r2SCAN+SOC gives electrons in YBiO4 (space group P21/c) a (PF/τ)_max (300 K) of 2.6 ×10¹⁰ W/(m K² s), a (PF/τ)_max (600 K) of 6.8 ×10¹⁰ W/(m K² s) and a (PF/τ)_max (900 K) of 12 ×10¹⁰ W/(m K² s).

r2SCAN+SOC gives holes in Li2SnSe3 (space group Cc) a (PF/τ)_max (300 K) of 5.1 ×10¹⁰ W/(m K² s), a (PF/τ)_max (600 K) of 13 ×10¹⁰ W/(m K² s) and a (PF/τ)_max (900 K) of 19 ×10¹⁰ W/(m K² s).

r2SCAN+SOC gives electrons in wurtzite MgSe (space group P63mc) a (PF/τ)_max (300 K) of 1.9 ×10¹⁰ W/(m K² s), a (PF/τ)_max (600 K) of 5.3 ×10¹⁰ W/(m K² s) and a (PF/τ)_max (900 K) of 9.4 ×10¹⁰ W/(m K² s).

r2SCAN+SOC gives mobile electrons in orthorhombic BaBe2(BO3)2 (space group Fddd, no. 70) a (PF/τ)_max (300 K) of 7.6 ×10¹⁰ W/(m K² s), a (PF/τ)_max (600 K) of 23 ×10¹⁰ W/(m K² s) and a (PF/τ)_max (900 K) of 36 ×10¹⁰ W/(m K² s).

r2SCAN+SOC gives mobile electrons in orthorhombic Sr4(CN2)N2 (space group Pnma, no. 62) a (PF/τ)_max (300 K) of 2.8 ×10¹⁰ W/(m K² s), a (PF/τ)_max (600 K) of 7.2 ×10¹⁰ W/(m K² s) and a (PF/τ)_max (900 K) of 11 ×10¹⁰ W/(m K² s).

HSE06+SOC gives hole-type charge carriers in monoclinic BaPd(PO4)2 (space group C2/m, no. 12) a (PF/τ)_max (300 K) of 9.5 ×10¹⁰ W/(m K² s), a (PF/τ)_max (600 K) of 17 ×10¹⁰ W/(m K² s) and a (PF/τ)_max (900 K) of 22 ×10¹⁰ W/(m K² s).

r2SCAN+SOC predicts that mobile electrons in monoclinic Sr3Al2P4 (space group C2/c, no. 15) has a maximum power factor divided by relaxation time at 300 K with a Seebeck coefficient magnitude of at least 100 μV/K of 4.4 ×10¹⁰ W/(m K² s).

HSE06+SOC gives mobile electrons in orthorhombic TlClO4 (space group Pnma, no. 62) a (PF/τ)_max (300 K) of 12 ×10¹⁰ W/(m K² s), a (PF/τ)_max (600 K) of 28 ×10¹⁰ W/(m K² s) and a (PF/τ)_max (900 K) of 36 ×10¹⁰ W/(m K² s).

HSE06+SOC predicts that mobile electrons in monoclinic Cu2GaAlSe2S2 (space group C2, no. 5) has a (PF/τ)_max (300 K) of 1.7 ×10¹⁰ W/(m K² s), a (PF/τ)_max (600 K) of 6.2 ×10¹⁰ W/(m K² s) and a (PF/τ)_max (900 K) of 16 ×10¹⁰ W/(m K² s).

HSE06+SOC predicts that hole-type charge carriers in cubic Y3ScO6 (space group Ia-3, no. 206) (remark: The holes are so heavy that they may hop rather than move in bands, which the calculation assumes) has a (PF/τ)_max (300 K) of 14 ×10¹⁰ W/(m K² s), a (PF/τ)_max (600 K) of 16 ×10¹⁰ W/(m K² s) and a (PF/τ)_max (900 K) of 17 ×10¹⁰ W/(m K² s).

r2SCAN+SOC gives electrons in CaAgBi (space group P63mc) (remark: The undoped crystal's own electrons and holes change the coefficient by 10 μV/K or more up to 10²⁰ per cm³ at 300 K, up to 10²⁰ at 600 K and up to 10²¹ at 900 K, and the second set's often at heavier doping and lower temperature too. Those values hang on the overlap, and on giving electrons and holes the same relaxation time. r2SCAN can close a real gap. HSE06 gives these bands no gap) a maximum power factor divided by relaxation time at 600 K with a Seebeck coefficient magnitude of at least 100 μV/K of 55 ×10¹⁰ W/(m K² s).

HSE06+SOC predicts that mobile electrons in orthorhombic Li2CdGeO4 (space group Pmn21, no. 31) has a (PF/τ)_max (300 K) of 2.6 ×10¹⁰ W/(m K² s), a (PF/τ)_max (600 K) of 7.1 ×10¹⁰ W/(m K² s) and a (PF/τ)_max (900 K) of 13 ×10¹⁰ W/(m K² s).

HSE06+SOC predicts that mobile electrons in cubic Mg6Bi2AsN (space group Fm-3m, no. 225) has a maximum power factor divided by relaxation time at 300 K with a Seebeck coefficient magnitude of at least 100 μV/K of 0.62 ×10¹⁰ W/(m K² s).

r2SCAN+SOC predicts that holes in CuScW2O8 (space group P-1) (remark: The undoped crystal's own electrons and holes change the coefficient by 10 μV/K or more up to 10¹⁹ per cm³ at 900 K, and the second set's often at heavier doping and lower temperature too. Those values, of which some even have their sign reversed, hang on the gap, and on giving electrons and holes the same relaxation time. r2SCAN usually makes a gap too narrow. HSE06 gives these bands a gap of 2.08 eV) has a (PF/τ)_max (300 K) of 6.7 ×10¹⁰ W/(m K² s), a (PF/τ)_max (600 K) of 12 ×10¹⁰ W/(m K² s) and a (PF/τ)_max (900 K) of 12 ×10¹⁰ W/(m K² s).

HSE06+SOC gives hole-type charge carriers in trigonal BaSrAg2As2 (space group P-3m1, no. 164) a maximum power factor divided by relaxation time at 300 K with a Seebeck coefficient magnitude of at least 100 μV/K of 2.9 ×10¹⁰ W/(m K² s).

HSE06+SOC predicts that mobile electrons in Dion–Jacobson RbLaNb2O7 (space group Imma, no. 74) has a (PF/τ)_max (300 K) of 11 ×10¹⁰ W/(m K² s), a (PF/τ)_max (600 K) of 21 ×10¹⁰ W/(m K² s) and a (PF/τ)_max (900 K) of 30 ×10¹⁰ W/(m K² s).

HSE06+SOC gives mobile electrons in orthorhombic AgInHfS4 (space group Imma, no. 74) a (PF/τ)_max (300 K) of 4.2 ×10¹⁰ W/(m K² s), a (PF/τ)_max (600 K) of 14 ×10¹⁰ W/(m K² s) and a (PF/τ)_max (900 K) of 25 ×10¹⁰ W/(m K² s).

HSE06 hybrid DFT predicts that mobile electrons in hexagonal DyCuSn (space group P63mc, no. 186) has a (PF/τ)_max (300 K) of 1.6 ×10¹⁰ W/(m K² s), a (PF/τ)_max (600 K) of 5.9 ×10¹⁰ W/(m K² s) and a (PF/τ)_max (900 K) of 12 ×10¹⁰ W/(m K² s).

HSE06+SOC gives mobile electrons in orthorhombic Cu2ZnGeSe2S2 (space group Pmn21, no. 31) a maximum power factor divided by relaxation time at 300 K with a Seebeck coefficient magnitude of at least 100 μV/K of 1.6 ×10¹⁰ W/(m K² s) and a maximum power factor divided by relaxation time at 600 K with a Seebeck coefficient magnitude of at least 100 μV/K of 15 ×10¹⁰ W/(m K² s).

HSE06+SOC predicts that hole-type charge carriers in rock-salt RbBr has a (PF/τ)_max (300 K) of 14 ×10¹⁰ W/(m K² s), a (PF/τ)_max (600 K) of 30 ×10¹⁰ W/(m K² s) and a (PF/τ)_max (900 K) of 34 ×10¹⁰ W/(m K² s).

r2SCAN+SOC predicts that hole-type charge carriers in antiperovskite Nd3InC (remark: The undoped crystal's own electrons and holes change the coefficient by 10 μV/K or more up to 10²¹ per cm³ at 300 K, up to 10²¹ at 600 K and up to 10²¹ at 900 K, and the second set's often at heavier doping and lower temperature too. Those values hang on the overlap, and on giving electrons and holes the same relaxation time. r2SCAN can close a real gap. In the DFT code and without spin-orbit coupling, HSE06 gives these bands no gap) has a (PF/τ)_max (300 K) of 13 ×10¹⁰ W/(m K² s), a (PF/τ)_max (600 K) of 29 ×10¹⁰ W/(m K² s) and a (PF/τ)_max (900 K) of 34 ×10¹⁰ W/(m K² s).

HSE06+SOC predicts that electrons in Mg2ZnCrN4 (space group I-42m) has a (PF/τ)_max (300 K) of 5.5 ×10¹⁰ W/(m K² s), a (PF/τ)_max (600 K) of 16 ×10¹⁰ W/(m K² s) and a (PF/τ)_max (900 K) of 28 ×10¹⁰ W/(m K² s).

r2SCAN+SOC gives electrons in Cd2Ru(CN)6 (space group P-31m) a maximum power factor divided by relaxation time at 300 K with a Seebeck coefficient magnitude of at least 100 μV/K of 3.5 ×10¹⁰ W/(m K² s).

r2SCAN+SOC gives electrons in Sr2Ge3O8 (space group C2/m) a (PF/τ)_max (300 K) of 2.6 ×10¹⁰ W/(m K² s), a (PF/τ)_max (600 K) of 7.2 ×10¹⁰ W/(m K² s) and a (PF/τ)_max (900 K) of 13 ×10¹⁰ W/(m K² s).

r2SCAN+SOC gives mobile electrons in orthorhombic Cu2SiSe2S (space group Cmc21, no. 36) (remark: The undoped crystal's own electrons and holes change the coefficient by 10 μV/K or more up to 10¹⁸ per cm³ at 900 K, and the second set's often at heavier doping and lower temperature too. Those values hang on the gap, and on giving electrons and holes the same relaxation time. r2SCAN usually makes a gap too narrow. HSE06 gives these bands a gap of 1.87 eV) a (PF/τ)_max (300 K) of 13 ×10¹⁰ W/(m K² s), a (PF/τ)_max (600 K) of 31 ×10¹⁰ W/(m K² s) and a (PF/τ)_max (900 K) of 42 ×10¹⁰ W/(m K² s).

r2SCAN+SOC predicts that hole-type charge carriers in tetragonal K2Li(NH2)3 (space group P42/m, no. 84) (remark: The holes are so heavy that they may hop rather than move in bands, which the calculation assumes) has a (PF/τ)_max (300 K) of 4.4 ×10¹⁰ W/(m K² s), a (PF/τ)_max (600 K) of 5.7 ×10¹⁰ W/(m K² s) and a (PF/τ)_max (900 K) of 5.7 ×10¹⁰ W/(m K² s).

HSE06+SOC gives mobile electrons in tetragonal Li2SnF6 (space group P42/mnm, no. 136) a (PF/τ)_max (600 K) of 9.9 ×10¹⁰ W/(m K² s) and a (PF/τ)_max (900 K) of 17 ×10¹⁰ W/(m K² s).

HSE06+SOC gives hole-type charge carriers in alpha-Zr(SO4)2 (remark: The holes are so heavy that they may hop rather than move in bands, which the calculation assumes) a (PF/τ)_max (300 K) of 9.6 ×10¹⁰ W/(m K² s), a (PF/τ)_max (600 K) of 11 ×10¹⁰ W/(m K² s) and a (PF/τ)_max (900 K) of 11 ×10¹⁰ W/(m K² s).

r2SCAN+SOC predicts that mobile electrons in huntite-type YGa3(BO3)4 has a maximum power factor divided by relaxation time at 300 K with a Seebeck coefficient magnitude of at least 100 μV/K of 7.3 ×10¹⁰ W/(m K² s).

r2SCAN+SOC predicts that holes in MgNi2H3 (space group Cmce) (remark: The undoped crystal's own electrons and holes change the coefficient by 10 μV/K or more up to 10²⁰ per cm³ at 300 K, up to 10²¹ at 600 K and up to 10²¹ at 900 K, and the second set's often at heavier doping and lower temperature too. Those values hang on the overlap, and on giving electrons and holes the same relaxation time. r2SCAN can close a real gap) has a (PF/τ)_max (300 K) of 0.0065 ×10¹⁰ W/(m K² s), a (PF/τ)_max (600 K) of 0.087 ×10¹⁰ W/(m K² s) and a (PF/τ)_max (900 K) of 0.14 ×10¹⁰ W/(m K² s).

HSE06+SOC gives hole-type charge carriers in triclinic Ba3Nb2O2(PO4)4 (space group P-1, no. 2) a (PF/τ)_max (300 K) of 5.1 ×10¹⁰ W/(m K² s) and a (PF/τ)_max (600 K) of 6.4 ×10¹⁰ W/(m K² s).

r2SCAN+SOC gives mobile electrons in monoclinic MgBe2Se3 (space group Cc, no. 9) a (PF/τ)_max (300 K) of 6.2 ×10¹⁰ W/(m K² s), a (PF/τ)_max (600 K) of 20 ×10¹⁰ W/(m K² s) and a (PF/τ)_max (900 K) of 36 ×10¹⁰ W/(m K² s).